Simulation summary

r2SCAN with spin–orbit coupling gives n-type conduction in monoclinic Al2 Ga1 Te3 [C2/m, #12] a maximum power factor per unit relaxation time (PF/τ) for Seebeck magnitudes ≥ 100 μV/K at room temperature of 17 ×10¹⁰ W/(m K² s).
optPBE-vdW gives tetragonal Ca2 Cr1 O4 [I4/mmm, #139] (+4.5% shear strain between [110] and [001]) a DOS near E_F (about ±0.2 eV) of 0.371 states/eV per atom, a spin polarization P close to the Fermi level of 90.83 %, a largest on-site spin moment of 1.782 μB, an energy difference ΔE with respect to the unstrained lattice of 6.337 meV atom⁻¹ and a σ_shear of 3.785 GPa.
r2SCAN predicts that alumotantite (aluminium tantalate) has a thermal expansion coefficient along the a axis at room temperature of 4.5 10⁻⁶/K, a thermal expansion coefficient along the b axis at room temperature of 4.3 10⁻⁶/K and a linear thermal expansion coefficient along the c axis at room temperature of 4.8 10⁻⁶/K.
r2SCAN gives Nb 3d core electrons in orthorhombic Nb1 Sn2 [Fddd, #70] (reference: niobium, in space group 229) a XPS binding energy referenced to E_F of 202.92 eV, a chemical shift of the core level of 0.62 eV, an initial-state BE shift of 0.73 eV and a screening contribution to the core-level shift of -0.10 eV.
r2SCAN with HSE06 band edges predicts that H at an interstitial site in Aurivillius-phase calcium bismuth tantalate [Cmc2₁, #36] has a (−/+) transition level above the valence band of 3.61 eV and a (−/+) transition level below the conduction band of 0.64 eV.
r2SCAN predicts that orthorhombic Ca3 Ga5 [Cmcm, #63] has a slope of ω(P) for the highest-energy phonon of 6.0 cm-1/GPa, a mode Grüneisen parameter γ of the highest optical phonon of 1.46, a lowest Grüneisen parameter among modes from 50 cm-1 upward of 0.7 and a K_0 of 53 GPa.
r2SCAN predicts that monoclinic Cs1 Gd1 Mo2 O8 [P2/c, #13] (at 300 K) has a frequency below which phonons contribute 50% of κ_L in 100 nm grains of 70 1/cm and a frequency below which phonons contribute 90% of κ_L in 100 nm grains of 414 1/cm.
r2SCAN predicts that orthorhombic Al3 Ba1 Co2 [Cmcm, #63] has an average volume of barium atoms by Bader partitioning of 25.5 Å^3, an average volume of cobalt atoms by Bader partitioning of 22.4 Å^3 and an average volume of aluminum atoms by Bader partitioning of 13.1 Å^3.
a dielectric-dependent hybrid with spin–orbit coupling gives β-AlIn0.5Ga0.5O3/β-Al0.25Ga1.75O3 on β-Ga2O3(010) (remark: this method failed a lab check: barrier for holes) a ΔE_v (β-AlIn₀.₅Ga₀.₅O₃ relative to β-Al₀.₂₅Ga₁.₇₅O₃) of -0.090 eV.
r2SCAN gives trigonal Ge1 In1 Se3 [P3̄1m, #162] a volume per atom of 26.9 Å^3/atom.
r2SCAN gives orthorhombic Ag1 Ga2 Sc1 [Cmcm, #63] a V_zz at the Ga nucleus of 3.09 ×10²¹ V/m², an EFG asymmetry parameter η at the Ga site of 0.15, an absolute value of the nuclear quadrupole coupling constant of gallium of 12.8 MHz and a highest nuclear quadrupole resonance frequency of gallium of 6.42 MHz.
r2SCAN gives monoclinic Mo1 O8 V2 [C2/m, #12] a shear modulus μ of 80.6 GPa, a Young's modulus E of 209 GPa, a Poisson ratio of 0.29, a density of 3.94 g/cm3, a bulk modulus of 167 GPa and an elastic anisotropy index Aᵁ of 1.1.
r2SCAN predicts that trigonal Ba1 O6 Pd1 W1 [P312, #149] (at 300 K) has a cutoff frequency for 50% of the phonon heat transport of 52 1/cm and a cutoff frequency for 90% of the phonon heat transport of 149 1/cm.
r2SCAN predicts that monoclinic Au2 Be2 Cu3 [C2/m, #12] has an EFG asymmetry parameter η at the Be site of 0.28, an absolute value of the nuclear quadrupole coupling constant of beryllium of 0.256 MHz and a highest nuclear quadrupole resonance frequency of beryllium of 0.130 MHz.
r2SCAN+rVV10 shifted to the HSE06 gap predicts that monoclinic P5 Rb3 S18 Zr2 [Cc, #9] has a direct absorption onset at α = 1 μm⁻¹ of 3.01 eV, a calculated blueshift of the absorption onset from the bandgap of 0.11 eV, a direct absorption onset at α = 10 μm⁻¹ of 3.53 eV, a direct optical absorption coefficient α at λ = 589 nm of 0.00 per μm and a η_max of an ideal 0.5 μm thick solar cell (direct transitions only) of 4.7 %.
r2SCAN predicts that monoclinic Cu2 F8 Zn1 [P2₁/c, #14] (at 300 K) has a median free path of the heat carriers of 12 nm, a median group velocity of heat-carrying phonons of 2.1 km s⁻¹ and a median relaxation time τ of the heat carriers of 5.7 ps.
r2SCAN predicts that rhombohedral AgAsF₆ (silver hexafluoroarsenate(V)) [R3̄, #148] has an electron occupation of the 2p subshell per fluorine atom of 5.6 and an occupied F 2p band centre relative to the VBM of -4.33 eV.
MACE-MPA-0 (machine-learned potential) gives trigonal Al2 Fe9 Ge1 [P3̄m1, #164] a c44 of 50.00 GPa, a Poisson's ratio (Voigt–Reuss–Hill average) of 0.352, a polycrystalline P-wave velocity of 5.748 km s⁻¹, a speed of sound (shear waves, polycrystal) of 2.746 km s⁻¹ and a Debye temperature Θ_D from the average sound velocity of 402.3 K.
HSE06 predicts that O at an interstitial site paired with H at an interstitial site in elemental silicon-I has a (−/+) transition level above the valence band of 0.71 eV and a (−/+) transition level below the conduction band of 0.44 eV.
HSE06 predicts that YPtAuAg [I-4m2] (+1% uniaxial strain along [001], other dimensions held) has a DOS near E_F (about ±0.2 eV) of 0.309 states/eV per atom, an average band velocity magnitude at E_F of 6.826 10⁵ m/s, an energy difference ΔE with respect to the unstrained lattice of 1.196 meV atom⁻¹ and a stress along the uniaxial loading direction (positive for tension) of 1.999 GPa.
r2SCAN gives Sr2MnMoN4 [Pmmn] an energy above hull (E_hull) of 20 meV atom⁻¹, an atomisation energy per atom of 4.89 eV/atom and a density of 4.99 g/cm3.
r2SCAN predicts that tetragonal In10 La2 Ni1 [I4/mmm, #139] has an electronic density of states at the Fermi level N(E_F) of 0.26 per eV per atom.
r2SCAN shifted to the HSE06 gap predicts that monoclinic Cd2 H2 O6 S1 [P2₁/c, #14] has a principal refractive index at 589 nm (4° from a) of 1.69, a refractive index at 589 nm for light polarized along b of 1.70 and a principal refractive index at 589 nm (axis nearly normal to the ab plane) of 1.70.
PBEsol predicts that CrFe2Ru [P4mm] (remark: not the ground state) has a magnetic moment per atom of 1.18 Bohr magnetons per atom.